FeNi (100) [P4/mmm]/La2O3 (0001) [P-3m1] stack by r²SCAN+rVV10 → shortest distance across 1.95 Å, interface dipole 1.67 eV
NbP (001) [I41md]/BaO2 (001) [I4/mmm] stack by r²SCAN+rVV10 → shortest distance across 1.77 Å
CoSi2 (111) [Fm-3m]/ZrO2 (101) [P42/nmc] stack by r²SCAN+rVV10 → shortest distance across 1.72 Å, interface dipole 1.17 eV
P-6m2 MoP(10-10) on Pm-3m Ca3SnO(100) by r²SCAN+rVV10 → shortest distance across 2.91 Å, interface dipole 3.33 eV
Ag (110) [Fm-3m]/OsAl2 (110) [I4/mmm] stack, fit 3 by r²SCAN+rVV10 → shortest distance across 2.63 Å, interface dipole -0.697 eV
Ag (111) [Fm-3m]/Ca2AsI (0001) [R-3m] stack by r²SCAN+rVV10 → shortest distance across 2.97 Å, interface dipole 0.678 eV
NdHg (111) [Pm-3m]/GaPO4 (0001) [P3121] stack by r²SCAN+rVV10 → shortest distance across 2.26 Å, interface dipole -0.854 eV
Ag2ZnSnS4 (001) [I-42m]/Si3Ge (110) [P-4m2] [diamond structure (100)] stack by r²SCAN+rVV10 → shortest distance across 2.16 Å, interface dipole -0.29 eV
Ti2AlC (0001) [P63/mmc]/RbAlF4 (100) [P4/mbm] stack by r²SCAN+rVV10 → shortest distance across 2.10 Å, interface dipole 2.39 eV
TaO2 (100) [P42/mnm]/ZrSe2 (0001) [P-3m1] stack by r²SCAN+rVV10 → shortest distance across 2.86 Å, interface dipole -0.784 eV
Ta2N (10-10) [P-31m]/AlGaN2 (100) [Pmc21] [wurtzite (11-20)] stack by r²SCAN+rVV10 → shortest distance across 2.01 Å, interface dipole -0.408 eV
W2C (101) [Pbcn]/AlSb (110) [F-43m] stack by r²SCAN+rVV10 → shortest distance across 2.03 Å, interface dipole 0.03 eV
Cr3C2 (001) [Pnma]/Ag2O3 (010) [Fdd2] stack by r²SCAN+rVV10 → shortest distance across 1.62 Å, interface dipole -1.33 eV
TaGe2 (0001) [P6222]/KLaS2 (0001) [R-3m] stack by r²SCAN+rVV10 → shortest distance across 3.41 Å, interface dipole 1.77 eV
Pm-3m VIr3(100) on P-43m Cu3VS4(100), fit 2 by r²SCAN+rVV10 → shortest distance across 2.30 Å, interface dipole 0.168 eV
Pm-3m SrHg(111) on P3221 SiO2(10-10) by r²SCAN+rVV10 → shortest distance across 2.48 Å